Nb2HfON4 (space group Cmc2_1, no. 36) by Meep, on r2SCAN with the gap of HSE06 => polarization extinction ratio (PER) of the wire grid at 248 nm 41.3 dB, pass-axis transmittance of the wire grid at 248 nm 42 %
Rh5Fe2Si (space group Pbam, no. 55) by Meep, on r2SCAN => polarization extinction ratio (PER) of the wire grid at 248 nm 22.5 dB, pass-axis transmittance of the wire grid at 248 nm 47 %